Simulation summary

We ran r2SCAN+D4 on Se1 Ta1 in R-3m and found that its volume of the conventional unit cell (hexagonal axes) is 255.7 Å³, its number of formula units Z is 6 and its volume per atom is 21.31 Å³.
We ran PBEsol on Si6 Ta2 Ti1 in C222 and found that its volume of the conventional unit cell (18 atoms) is 254.7 Å³ and its volume per atom is 14.15 Å³.
We ran PBE on InAs in I-4m2 and found that its volume of the conventional unit cell is 93.85 Å³ and its number of formula units Z is 2.
We ran PBEsol on Ge1 Nb1 Ti1 in Pmm2 and found that its volume of the conventional unit cell is 97.46 Å³ and its number of atoms in the cell is 6.